{"compound": "Mo₃As", "space_group": "#223", "method": "PBEsol", "isotropic Poisson ratio (VRH)": 0.329, "longitudinal acoustic velocity (polycrystalline average) [km s⁻¹]": 6.133, "transverse sound velocity vt of the polycrystalline aggregate [km s⁻¹]": 3.098, "Debye temperature (elastic) [K]": 421.2}
{"compound": "Au₃AsSe₄", "space_group": "#215", "method": "PBEsol", "isotropic Poisson ratio (VRH)": 0.437, "longitudinal acoustic velocity (polycrystalline average) [km s⁻¹]": 3.198, "transverse sound velocity vt of the polycrystalline aggregate [km s⁻¹]": 1.067, "Debye temperature (elastic) [K]": 123.3}